Calculated properties

Q: What does GGA-PBEsol give for Hf3Ni6Zn2Ga (Immm)?
A: The unit cell volume is 322.6 Å³ and the number of atoms in the cell is 24.

Q: What does SevenNet-0 (machine-learned potential) give for NbZrTiO6 (niobium zirconium titanium oxide) (P3m1)?
A: The unit cell volume (9 atoms) is 94.32 Å³.

Task: estimate the SevenNet-0 (machine-learned potential) result for Co2Sn3 (P-3m1).
Answer: unit cell volume (5 atoms) 91.52 Å³

Task: estimate the r²SCAN result for Sr4Ni8GaSiGe2 (Pm).
Answer: unit cell volume 303.0 Å³ and number of formula units Z 1

Q: What does GGA-PBEsol give for ZrN (zirconium nitride) (P63/mmc)?
A: The unit cell volume (Z = 2) is 47.14 Å³ and the volume per atom is 11.79 Å³.

Task: estimate the r²SCAN result for Mg2Rh4PdB2As (P4/mbm).
Answer: unit cell volume (20 atoms) 260.2 Å³

Task: estimate the rev-vdW-DF2 result for LiGa2Sn intermetallic (Fm-3m).
Answer: unit cell volume 347.6 Å³ and number of atoms in the cell 16

Task: estimate the r²SCAN result for shandite Ni3Pb2S2.
Answer: unit cell volume (hexagonal axes) 373.4 Å³ and number of formula units Z 3

Q: What does r²SCAN+rVV10 give for Tl2CdBr3F (Immm)?
A: The unit cell volume is 402.1 Å³ and the number of atoms in the cell is 14.

Q: What does r²SCAN give for Ag2TaNbO6 (silver tantalum niobium oxide) (R3)?
A: The unit cell volume (hexagonal axes) is 365.5 Å³ and the number of formula units Z is 3.

Task: estimate the MACE-MPA-0 (machine-learned potential) result for ZrTa2C3 (P-3m1).
Answer: unit cell volume (12 atoms) 140.5 Å³

Q: What does WC give for PbCdTe2 (lead cadmium telluride) (P-4m2)?
A: The unit cell volume (8 atoms) is 322.3 Å³.

Q: What does r²SCAN give for Ni3In2Se2 (nickel indium selenide) (R-3m)?
A: The unit cell volume (hexagonal axes, Z = 3) is 359.9 Å³.

Q: What does HSE03 give for CoAgSn4 intermetallic (P4/mmm)?
A: The unit cell volume is 134.9 Å³, the number of formula units Z is 1 and the volume per atom is 22.48 Å³.

Q: What does PET-OMAD-S (machine-learned potential) give for MgCd2STe2 (Cm)?
A: The unit cell volume (12 atoms) is 363.3 Å³.

Task: estimate the rVV10 result for chalcopyrite CuInSe2 (I-42d).
Answer: unit cell volume 414.4 Å³, number of atoms in the cell 16 and volume per atom 25.90 Å³